Calculated properties

Q: What does r²SCAN+U give for the (01-15) surface plane of rhombohedral zinc manganese oxide (ZnMn3O7) (R-3) (O-terminated, with O, Zn, O (out of MnO2), MnO (out of MnO2), Mn, O and MnO beneath)?
A: The outward relaxation of surface O atoms relative to the slab center is -0.04 angstrom.

Task: estimate the r²SCAN result for the (11-1) surface of beta-Mg2P2O7 (C2/m) (ending in half a plane of O over half a plane of O and P).
Answer: outward relaxation of surface O atoms relative to the slab center -0.55 angstrom

Q: What does r²SCAN give for the (11-2) surface of Lu5Ru2O12 (C2/m) (ending in O over RuO4)?
A: The outward relaxation of surface O atoms relative to the slab center is 0.00 angstrom.

Q: What does r²SCAN give for orthorhombic Ag2SbBS4(110) (Pmn2_1) (Sb-terminated, with S beneath)?
A: The outward relaxation of surface Sb atoms relative to the slab center is -0.18 angstrom.

Q: What does r²SCAN give for the (101) surface plane of tetragonal niobium gallium antimonide (Nb5GaSb2) (I4/mcm) (Nb-terminated, with Sb beneath)?
A: The outward relaxation of surface Nb atoms relative to the slab center is -0.46 angstrom.

Q: What does r²SCAN+rVV10 give for the (001) surface plane of orthorhombic tantalum telluride (TaTe5) (Cmcm) (Te-terminated, with Te and TaTe beneath)?
A: The outward relaxation of surface Te atoms relative to the slab center is 0.00 angstrom.

Q: What does r²SCAN give for tetragonal Sc-Pt-In compound Sc2Pt2In(100) (P4/mbm) (terminated by a half-occupied layer of In, with Pt beneath)?
A: The outward relaxation of surface In atoms relative to the slab center is -0.12 angstrom.

Q: What does r²SCAN+rVV10 give for orthorhombic Ag2GeSe2S(110) (Cmc2_1) (SeS-terminated, with Ge beneath)?
A: The outward relaxation of surface Se atoms relative to the slab center is 0.11 angstrom and the outward relaxation of surface S atoms relative to the slab center is 0.10 angstrom.

Q: What does r²SCAN give for the (101) surface of Ag2HgGeS4 (I-42m) (ending in half a plane of Hg over S)?
A: The outward relaxation of surface Hg atoms relative to the slab center is -1.15 angstrom.

Q: What does r²SCAN+rVV10 give for the (100) surface of K2PdBr4 (P4/mmm) (ending in half a plane of K over 2 Br)?
A: The outward relaxation of surface K atoms relative to the slab center is -0.53 angstrom.

Q: What does r²SCAN give for the (100) surface plane of sinoite (disilicon dinitride oxide) (terminated by a half-occupied layer of O, with Si beneath)?
A: The outward relaxation of surface O atoms relative to the slab center is 0.08 angstrom.

Task: estimate the r²SCAN result for the (110) surface plane of orthorhombic SrB4O7 (strontium tetraborate) (Pmn2_1) (SrO-terminated, with O beneath).
Answer: outward relaxation of surface Sr atoms relative to the slab center -0.18 angstrom and outward relaxation of surface O atoms relative to the slab center 0.03 angstrom

Task: estimate the r²SCAN result for C15 GdRh2(100) (terminated by a half-occupied layer of Gd, with 2 Rh beneath).
Answer: outward relaxation of surface Gd atoms relative to the slab center -0.23 angstrom

Task: estimate the r²SCAN result for post-perovskite calcium tin oxide(011) (O-terminated, with O and O beneath).
Answer: outward relaxation of surface O atoms relative to the slab center -0.14 angstrom

Task: estimate the r²SCAN result for O1-lithium titanium disulfide(10-12) (S-terminated, with LiTi beneath).
Answer: outward relaxation of surface S atoms relative to the slab center 0.04 angstrom

Q: What does r²SCAN give for the (101) surface plane of monoclinic dysprosium nickel boride (DyNi2B2) (C2/c) (NiB-terminated, with Dy beneath)?
A: The outward relaxation of surface B atoms relative to the slab center is -0.06 angstrom and the outward relaxation of surface Ni atoms relative to the slab center is -0.09 angstrom.

Q: What does r²SCAN+rVV10 give for the (110) surface plane of tetragonal cadmium beryllium telluride (Cd4BeTe5) (I-4) (terminated by a half-occupied layer of Te, with Cd beneath)?
A: The outward relaxation of surface Te atoms relative to the slab center is 0.18 angstrom.

Q: What does r²SCAN give for the (0001) surface plane of hexagonal lanthanum titanium germanide (LaTiGe3) (P6_3/mmc) (terminated by a half-occupied layer of Ti, with LaGe3 beneath)?
A: The outward relaxation of surface Ti atoms relative to the slab center is -0.18 angstrom.

Q: What does r²SCAN give for the (10-2) surface plane of monoclinic gadolinium tantalum oxide (GdTa3O9) (P2_1/m) (terminated by 2 O, with 2 O and O beneath)?
A: The outward relaxation of surface O atoms relative to the slab center is -1.24 angstrom.

Task: estimate the r²SCAN result for B11 TiCu(100) (terminated by a half-occupied layer of TiCu, with TiCu beneath).
Answer: outward relaxation of surface Ti atoms relative to the slab center -0.17 angstrom and outward relaxation of surface Cu atoms relative to the slab center -0.16 angstrom

Q: What does r²SCAN give for the (10-11) surface of ZnPdF6 (R-3) (ending in half a plane of Zn over F)?
A: The outward relaxation of surface Zn atoms relative to the slab center is -1.49 angstrom.

Task: estimate the r²SCAN+rVV10 result for monoclinic C10H10Cl4MnN2(110) (C2/c) (HCl-terminated, with Mn beneath).
Answer: outward relaxation of surface H atoms relative to the slab center 0.09 angstrom and outward relaxation of surface Cl atoms relative to the slab center -0.03 angstrom

Task: estimate the r²SCAN result for the (101) surface plane of tetragonal strontium gallium niobium oxide (Sr2GaNbO6) (I4/m) (terminated by a half-occupied layer of Ga, with O beneath).
Answer: outward relaxation of surface Ga atoms relative to the slab center -0.63 angstrom

Q: What does r²SCAN give for beta-NaFeO2-type magnesium silicon nitride(010) (N-terminated, with MgSi beneath)?
A: The outward relaxation of surface N atoms relative to the slab center is -0.02 angstrom.